Calculations on Ba3Fe2RhO9 (P-3m1) with r2SCAN+U yield a net spin moment of 0.00 μ_B/atom.
Calculations on CsLaS₂ (R3̄m, no. 166) (temperature: 300) with Boltzmann equation in PET-MAD, on a structure that the potential relaxed and DFT didn't yield a Tr(κL)/3 at room temperature (BTE, ML interatomic potential) of 2.97 W/(m·K), a maximum directional lattice thermal conductivity κ_lat at room temperature (BTE with MLIP force constants) of 3.39 W/(m·K), a smallest eigenvalue of κ_lat (ML potential, phonon BTE, T = 300 K) of 2.13 W/(m·K), an anisotropy factor κ_lat(max)/κ_lat(min) at room temperature from the BTE with MLIP force constants of 1.59, a MLIP-BTE average κ_lat at room temperature with no isotope scattering of 2.97 W/(m·K) and a phonon ⟨Γ/ω⟩ at room temperature (MLIP, BTE) of 1.87 %.
Calculations on HfNbRu₂ (P4/mmm, no. 123) with r²SCAN yield an average volume per atom of 16.3 A^3/atom.
With r2SCAN+rVV10, we obtain for Ba₂MnTiSe₆ (P3̄m1, no. 164) (remark: has imaginary modes; without LO-TO splitting) a highest optical phonon frequency at Γ of 303 cm-1.
Calculations on Ti₇B₃ (C2/m, no. 12) with r²SCAN yield a density ρ of 4.55 g/cm³, an energy relative to competing phases of 47 meV per atom, a crystal binding energy relative to isolated atoms of 5.62 eV per atom and a density of states at the Fermi level of 0.77 per eV per atom.
Calculations on Ta₆CrMn₅ (Cmmm, no. 65) with r²SCAN yield an E_form of -0.09 eV per atom.
With PET-OMAD-S (machine-learned potential), we obtain for Sr₂Cu₄Ga₃Sn (P4̄m2, no. 115) (remark: doubtful: the cell is unstable against strain in DFT) an isotropic shear modulus μ (Hill approximation) of 20.12 GPa, a Young's modulus (Voigt–Reuss–Hill average) of 54.81 GPa, a single-crystal elastic constant C11 of 114.9 GPa, a single-crystal elastic constant C12 of 23.97 GPa, a single-crystal elastic constant C13 of 55.31 GPa and a single-crystal elastic constant C33 of 97.28 GPa.
With PBEsol on HSE06 bands, we obtain for CB electrons in hexagonal diamond silicon (remark: The power factor isn't converged with the carriers' mesh of wavevectors) a DOS effective mass including valley degeneracy at room temperature of 1.0 m0, an effective DOS N_eff (T = 300 K) of 2.6 ×10¹⁹ per cm³, a calculated Seebeck coefficient S at room temperature and 1 × 10¹⁸ cm⁻³ of -440 μV/K, a PF_max (model, 300 K) of 74 μW/(cm K²), a high-frequency relative permittivity of 11.9 and a static dielectric constant of 11.9.
With PBEsol + SOC, we obtain for shandite Ni₃Sn₂S₂ a superconducting gap Δ of 0.030 meV, a London penetration depth λL of 76 nm, a coherence length in the superconducting state of 1700 nm, an electronic heat capacity coefficient renormalised by electron-phonon coupling of 11 mJ/(K² mol of formula units), a total DOS at the Fermi level (both spins) of 0.47 per eV per atom and a Drude plasma energy of 3.1 eV.
Calculations on CaAg2Se2 (I4/mmm) with r²SCAN yield an effective mass of electrons of 0.13 m0.
With PET-OMAD-S (machine-learned potential), we obtain for BaCdIn3 (I4mm) a bulk modulus K of 39 GPa.
With DD-RSH-CAM, we obtain for Ti on the Al site (site 1 of 3) in GaAl₃Sb₄ (Cc, no. 9) (substituted fraction x = 1/12) a M_tot per cell of 1 Bohr magnetons and a maximum atom-resolved spin moment of 0.979 Bohr magnetons.
With PET-OMat-S (machine-learned potential), we obtain for LaAgCdAs₂ (P3m1, no. 156) a lowest ω_opt(Γ) (< 0 if imaginary) of 55.95 cm-1.
With r2SCAN+rVV10, we obtain for LiBaSb (P6₃/mmc, no. 194) a band gap pressure coefficient of -60.6 meV/GPa, a calculated ∂Eg/∂(ln V) of 2.01 eV, a calculated aV (lowest direct gap) of 1.45 eV and a K of 33.2 GPa.
With PBEsol+DMFT at 600 K, paramagnetic, we obtain for CrTiMoO6 (P42nm) (double counting: following, kelvin: 600) a PM-state E_gap (DMFT) of 0.5 eV, a maximum persistent local magnetic moment along one axis in the paramagnetic state (DMFT) of 2.90 Bohr magnetons and a maximum instantaneous local moment along a single axis (DMFT) of 3.07 Bohr magnetons.
Calculations on MgHg₃STe₃ (R3m, no. 160) with GGA-PBEsol (remark: without LO-TO splitting) yield a highest optical phonon frequency at Γ of 264 cm-1.
With r²SCAN, we obtain for Pd3Au2Ge (Cmmm) an E_form of -0.23 eV per atom.
With r²SCAN, we obtain for NaMgRhH₆ (F4̄3m, no. 216) a shear modulus of 35.4 GPa, a Young's modulus of 87.2 GPa, a ν of 0.23, a density ρ of 3.31 g/cm³, a K of 54.2 GPa and an A^U of 0.01.
Calculations on TeSeO₄ (Pmc2₁, no. 26) with DD-r2SCANH with spin-orbit coupling yield a calculated bandgap of 4.89 eV.
With r²SCAN, we obtain for MnZn₃ (P6₃/mmc, no. 194) a net spin moment of 0.91 μ_B/atom.
Calculations on C2N2 (Pbca) (+1% biaxial strain in the (001) plane) with PET-OMat-S+D3(BJ) (machine-learned potential) yield an average volume per atom of 18.2 A^3/atom.
Calculations on hollandite KIr₄O₈ (I4/m, no. 87) with r²SCAN yield a calculated fundamental gap including spin–orbit effects of 0.00 eV.
With HSE, we obtain for CsLaMnS₃ (Cmcm, no. 63) a calculated minimum vertical gap between the valence and conduction bands of 3.10 eV.
Calculations on RbKUCl₆ (P3̄1c, no. 163) with r2SCAN+U yield a formation energy relative to the convex hull of 16 meV per atom and a density ρ of 2.87 g/cm³.